Computed values

- MgNi₉Sb₂ (space group P4/mmm): r²SCAN states at the Fermi level 0.47 per eV per atom
- Ti₃CuZn₂ (space group P4/mmm): r²SCAN states at the Fermi level 0.56 per eV per atom
- La₆Ir₃Ag (space group P2₁/m): r²SCAN states at the Fermi level 0.65 per eV per atom
- Y₂PtSn₂ (space group C2/m): r²SCAN states at the Fermi level 0.55 per eV per atom
- ScCoRu (space group Imma): r²SCAN states at the Fermi level 0.49 per eV per atom
- MgAu2Bi (space group P4/mmm): r²SCAN states at the Fermi level 0.31 per eV per atom
- Sr₂Mg₅Ga₃ (space group P4̄m2): r²SCAN states at the Fermi level 0.41 per eV per atom
- PtAgAu₂ (space group P4/mmm): r²SCAN states at the Fermi level 0.39 per eV per atom
- Nb₁₄WSb (space group Cmmm): r²SCAN states at the Fermi level 1.00 per eV per atom
- Ir₄SnBi₁₂ (space group Im3̄): r²SCAN+rVV10 states at the Fermi level 0.31 per eV per atom
- LaPt₄Zn₆ (space group P6̄m2): r²SCAN states at the Fermi level 0.27 per eV per atom
- Ba₃Fe₂O₇ (space group I4/mmm): r²SCAN+U states at the Fermi level 0.18 per eV per atom
- Ca₅MgAu₆ (space group Immm): r²SCAN states at the Fermi level 0.60 per eV per atom
- CaBiCr₂O₈ (space group F222): r²SCAN+U states at the Fermi level 0.14 per eV per atom
- Ta₆Rh₅Ir (space group Immm): r²SCAN states at the Fermi level 0.69 per eV per atom
- La₃RuPd (space group P1̄): r²SCAN states at the Fermi level 0.78 per eV per atom
- ZrNb2Al2 (space group P4/mbm): r²SCAN states at the Fermi level 0.59 per eV per atom
- SmRu2 (space group Fd-3m): r²SCAN states at the Fermi level 0.88 per eV per atom
- Ni₁₂GeB₅ (space group Immm): r²SCAN states at the Fermi level 0.51 per eV per atom
- In8Sb (space group I4/mmm): r²SCAN states at the Fermi level 0.46 per eV per atom
- AgZnAl2 (space group R-3m): r²SCAN states at the Fermi level 0.26 per eV per atom
- CuSnO(AsO4) (space group C2/c): r²SCAN states at the Fermi level 0.11 per eV per atom
- CaLa₄Ga₅ (space group P4/mmm): r²SCAN states at the Fermi level 0.50 per eV per atom
- Sr₄SnRuO₈ (space group P4/mmm): r²SCAN states at the Fermi level 0.18 per eV per atom